formula & space group & case & method & remark & result \\
\hline
Ti3MnRh2Al3 & P-62m & - & r2SCAN meta-GGA & - & unscreened plasma energy of free electrons 2.64 eV; least unscreened plasma energy over polarisations 2.39 eV; lowest plasmon 16.60 eV; sunlight absorbed by an opaque piece 46 %; daylight through a 10 nm film 15 %; width of hyperbolic range 0.00 eV \\
M-YTaO4 & C2/c & Zr on Y's site, in the growth that favours it most & r2SCAN with HSE06 band edges & - & formation energy with Fermi level at valence band top (charge +1) -3.85 eV; formation energy with Fermi level at valence band top (charge 0) 0.87 eV; formation energy with Fermi level at valence band top (charge -1) 6.38 eV \\
monoclinic CuGaTe₃Zr & P2₁/m & - & r2SCAN+rVV10 & - & energy above hull 124 meV/atom; cohesive energy 3.99 eV/atom; density 6.34 g/cm³; formation energy with spin-orbit coupling -0.539 eV/atom \\
orthorhombic AuNi₁₄Pt & Amm2 & - & r2SCAN meta-GGA & - & magnetisation 0.68 T; spin polarisation at Fermi level -65 % \\
tetragonal Ni₉Sb₂Zn & P4/mmm & - & DFT (PBEsol) & - & net moment 0.0 μB/atom \\
rhombohedral AuPt & R3̄m & - & AM05 & - & density of states within about 0.2 eV of the Fermi level 0.601 states/eV per atom; mean Fermi velocity 6.342 10⁵ m/s \\
orthorhombic Ca₂Ge₅Ni₃ & Ibam & - & r2SCAN meta-GGA & - & electrons per atom (filled shells, Ni 3d) 8.9; band centre from the Fermi level (filled shells, Ni 3d) -2.19 eV; electrons per atom (filled shells, Ge 4s) 1.5; band centre from the Fermi level (filled shells, Ge 4s) -8.84 eV; electrons per atom (filled shells, Ge 4p) 3.1; band centre from the Fermi level (filled shells, Ge 4p) -3.48 eV \\
monoclinic O₂RbSb & C2/c & evaluated at temperature T = 300 K & r2SCAN meta-GGA & - & median free path (heat carriers) 11 nm; median speed (heat carriers) 2.1 km/s; median lifetime (heat carriers) 5.8 ps \\
rhombohedral HfMnO₃ & R3̄ & - & r2SCANh & - & calculated band gap 4.4 eV \\
rhombohedral InNbO₃ & R3̄ & - & HSE06 hybrid DFT & - & calculated least direct gap 1.67 eV; calculated band gap with spin-orbit coupling 1.10 eV \\
Sr3CaAg4 & Pm & - & r2SCAN meta-GGA & - & energy of formation -0.3 eV/atom \\
tetragonal CoLa₂O₅Rb & P4/mbm & - & r2SCAN+U & - & energy above hull 21 meV/atom; density 6.06 g/cm³ \\
CaZn4Sn3 & P4/mmm & - & r2SCAN meta-GGA & - & states at the Fermi level per eV per atom of its element (Ca 3d) 0.20; states at the Fermi level per eV per atom of its element (Zn 3d) 0.011; states at the Fermi level per eV per atom of its element (Sn 5s) 0.036; states at the Fermi level per eV per atom of its element (Sn 5p) 0.45 \\
tetragonal WSi₂(101)/orthorhombic Zn₂SnO₄(100) [spinel (110)] interface & - & - & r2SCAN+rVV10 & - & shortest distance across 1.63 Å; interface dipole -1.16 eV \\
orthorhombic Ge₃La₂Pt & Imm2 & same cell size and shape as La₂PtSi₃ & r2SCAN meta-GGA & - & density of states within about 0.2 eV of the Fermi level 0.402 states/eV per atom \\
Rh3Ir7 & C2/m & - & r2SCAN meta-GGA & - & bulk modulus 351 GPa \\
tetragonal GeHf₃ & P4₂/n & - & r2SCAN meta-GGA & - & highest phonon frequency 229 cm-1; mean phonon frequency 131 cm-1; Debye temperature of the mean phonon frequency 251 K; widest phonon gap 47 cm-1; zero point energy 24.4 meV/atom; isochoric specific heat at 298 K 0.158 J/(g K) \\
NaTlBa2Br6 & R3 & - & HSE06 hybrid DFT & - & calculated band gap 4.9 eV \\
stannite-type Cu₂HgSiTe₄ & - & - & r2SCAN, Reuss's bound at 300 K & - & Reuss bulk modulus at 300 K by r2SCAN 51.2 GPa \\
Sc10RuAl3 & P63/mmc & - & r2SCAN meta-GGA & - & unscreened plasma energy of free electrons 1.59 eV; lowest plasmon 13.47 eV; plasmonic quality −ε1/ε2 at 633 nm 0.14; sunlight absorbed by an opaque piece 42 %; daylight through a 10 nm film 25 %; width of hyperbolic range 0.00 eV \\
tetragonal AlInAs₂(112) [zincblende (110)]/tetragonal InGaP₂(100) [zincblende (110)], coincidence cell 3 & - & - & HSE06 hybrid DFT & not checked against measurements & valence offset (film less substrate) 0.29 eV; conduction offset (film less substrate) -0.09 eV \\
tetragonal BaMgO₂ & P4/nmm & conduction-band electrons & r2SCAN with spin–orbit coupling & - & highest power factor over relaxation time (300 K) 3.4 ×10¹⁰ W/(m K² s); highest power factor over relaxation time (600 K) 9.5 ×10¹⁰ W/(m K² s); highest power factor over relaxation time (900 K) 17 ×10¹⁰ W/(m K² s) \\
SeS & P3221 & - & r2SCAN+D4 & - & shear modulus 9 GPa; Young's modulus 22 GPa \\
orthorhombic CCaGeRu₂ & Cmcm & - & r2SCAN meta-GGA & - & bulk modulus 155 GPa \\
orthorhombic KNa₂O₂Pt & Pnnm & - & r2SCAN meta-GGA & - & electron density of states mass 20 m_e; effective density of conduction states at 300 K 2.3e+21 per cm³; distance to the next conduction band of its spin 1.64 eV; hole mass 12 m_e; hole density of states mass 10 m_e; effective density of valence states at 300 K 8.2e+20 per cm³ \\
TaAs2 & C2/m & (40-1) surface & r2SCAN+rVV10 & - & work function 5.1 eV \\
orthorhombic InMn₇Ti & Imm2 & - & DFT (PBEsol) & doubtful & density 8.247 g/cm³; mean distance to the nearest neighbour 2.391 Å; lattice constant a 2.765 Å; lattice constant b 9.621 Å; lattice constant c 8.285 Å; mean distance from Ti to its 12 nearest neighbours 2.672 Å \\
tetragonal silver aluminum disulfide (AgAlS₂) & P4̄m2 & - & r2SCAN+rVV10 & - & energy of formation -0.9 eV/atom \\
triclinic Cl₃S₈Sb & P1̄ & - & r2SCAN+rVV10 & - & hole mass (at 13° from [01−1]) 0.95 m_e; hole mass (at 26° from [011]) 6.2 m_e; hole mass (at 4° from the normal to the bc plane) 20 m_e \\
hexagonal Fe₃Sn & - & (0001)-oriented surface, Fe₃Sn-terminated, with Fe₃Sn beneath & r2SCAN meta-GGA & - & surface energy 1.5 J/m2 \\
Zr2TiNi4As4 & Pm & - & r2SCAN meta-GGA & - & states at the Fermi level per eV per atom of its element (Zr 4d) 0.31; states at the Fermi level per eV per atom of its element (Ti 3d) 0.58; states at the Fermi level per eV per atom of its element (Ni 3d) 0.21; states at the Fermi level per eV per atom of its element (As 4s) 0.006; states at the Fermi level per eV per atom of its element (As 4p) 0.072 \\
monoclinic LaPtTe & C2/m & - & r2SCAN+rVV10 & - & electrons per atom (filled shells, Te 5s) 1.7; band centre from the Fermi level (filled shells, Te 5s) -12.12 eV; electrons per atom (filled shells, Te 5p) 4.4; band centre from the Fermi level (filled shells, Te 5p) -3.68 eV \\